When RbTl3(TeO3)2 [P321] is calculated with Meep, on r²SCAN with the gap of HSE06, the metalens zone efficiency at 532 nm is 33.9 %.